Computed values

compound; space group; case; functional; remark; result
half-Heusler CoTiSb; #216; Co-site vacancy (VCo); r2SCAN with HSE06 band edges; -; "ε(+1/−1) − Ev 1.16 eV; Ec − ε(+1/−1) 0.25 eV"
GaSrSbO; #186; n-type carriers; r2SCAN with spin–orbit coupling; -; "highest power factor normalised by the relaxation time at 300 K 23 ×10¹⁰ W/(m K² s); highest power factor normalised by the relaxation time at 600 K 65 ×10¹⁰ W/(m K² s); highest power factor normalised by the relaxation time at 900 K 110 ×10¹⁰ W/(m K² s)"
CuSrSbOSe₂; #11; free holes; r2SCAN with spin–orbit coupling; The undoped crystal's own electrons and holes change the coefficient by 10 μV/K or more up to 10¹⁸ per cm³ at 900 K, and the second set's often at heavier doping and lower temperature too. Those values hang on the gap, and on giving electrons and holes the same relaxation time. r2SCAN usually makes a gap too narrow. HSE06 gives these bands a gap of 1.78 eV; "highest power factor normalised by the relaxation time at 300 K 13 ×10¹⁰ W/(m K² s); highest power factor normalised by the relaxation time at 600 K 26 ×10¹⁰ W/(m K² s)"
Ga2GeTe4; I-42m; -; r2SCAN+rVV10; -; "nearest-neighbour bond length d(Ga–Te) 2.65 angstrom; nearest-neighbour bond length d(Ge–Te) 2.88 angstrom"
Mg2ScSn; P4/mmm; -; CHGNet 0.3.0 (machine-learned potential); -; average volume per atom 22.3 Å³/atom
Fe5O2F8; P21; -; r2SCAN+U; -; "G 42.1 GPa; modulus of elasticity 113 GPa; Poisson ratio 0.34; theoretical density 4.38 g/cm3; K 119 GPa; A^U 1.3"
Y2Ni2Au; P4/mbm; -; r2SCAN; -; heat of formation -0.55 eV atom⁻¹
BiITe on GeBi2Te4; -; -; HSE06 with r2SCAN's spin-orbit shift; -; calculated Eg(BiITe) 1.17 eV
TaFePb₂O₆; #25; -1% uniaxial strain along [001]; HSE12s; not the ground state; calculated bandgap 2.94 eV
InIr₂Hf; #139; -; rev-vdW-DF2; doubtful: it includes the strain energy of another functional's geometry; heat of formation -0.67 eV atom⁻¹
Cu₂Mn₅LiKAs₅; #129; -; r2SCAN; -; average volume per atom 19.1 Å³/atom
Sr2InSbO6; P21/c; -; ensemble Monte Carlo (on r2SCAN's valleys corrected by HSE06); -; "drop in electron drift velocity from its peak to its value at twice the peak field 28 %; peak electron drift velocity 2.13 10⁷ cm/s; field required for 90% of maximum electron velocity 390 kV/cm; electron mobility parallel to the electric field (Monte Carlo) 120 cm² V⁻¹ s⁻¹; field strength at which the electron drift velocity vd peaks 510 kV/cm; mean electron energy ⟨E⟩ (F = 300 kV/cm) 0.113 eV"
Fe₅Te₆O₁₈Cl₂; #1; -; r2SCAN+U+rVV10; -; "elastic constant C44 41.9 GPa; elastic constant C55 47.2 GPa; elastic constant C66 44.1 GPa; elastic constant C14 -11.6 GPa; elastic constant C15 9.5 GPa; elastic constant C16 9.6 GPa"
ScPdSrSe₃; #63; -; HSE06; -; calculated bandgap 0.00 eV
In₇Pd₂Ca; #139; (100)-oriented surface, 6.9 Å film; PBEsol; -; D(E) averaged from about 0.2 eV below to about 0.2 eV above EF 0.619 states/eV per atom
C4H20B20Te4; P-1; -; r2SCAN+rVV10; -; bulk modulus B 12 GPa
ZnSrOTe; #186; carriers: holes; PBEsol, with HSE06's band energies; -; "hole mobility μh along the most favorable axis, calculated with full matrix elements 83 cm² V⁻¹ s⁻¹; μh ⊥ c (tetragonal, trigonal or hexagonal) 83 cm² V⁻¹ s⁻¹; μp ∥ c (uniaxial crystal) 6 cm² V⁻¹ s⁻¹; weighted hole mobility μ(m*_DOS/me)^(3/2) 26 cm² V⁻¹ s⁻¹; hole momentum relaxation time 11 fs; abs(S) at nh = 10¹⁸ cm⁻³ (same model) 400 uV/K"
ZnBaAs₂; #139; -; r2SCAN+rVV10; -; "real part of the dielectric function at 633 nm 5.2; ε″(633 nm) 2.3"
AgMg₃Ba₂Ge₄; #115; -; r2SCAN; -; "wavelength of the reflectance dip 640 nm; dip reflectivity R_dip 29 %"
TaMn₂Ba₃O₉; #12; -; r2SCAN+U; -; "elastic constant C44 95.3 GPa; elastic constant C55 91.0 GPa; elastic constant C66 105 GPa; elastic constant C15 40.5 GPa; elastic constant C25 -7.0 GPa; elastic constant C35 21.3 GPa"
U₂CrTl₃S₆; #12; -; HSE06; -; calculated bandgap 0.37 eV
C8H7NTe2; P21; -; HSE06+D3; -; average volume per atom 13.7 Å³/atom
C₂₂H₃₈F₆MnN₈O₄P; #2; -; r2SCAN+rVV10; -; μ_Mn 3.26 Bohr magnetons
C₁₃H₁₀BrNO₂; #2; -; HSE06; -; calculated bandgap 2.95 eV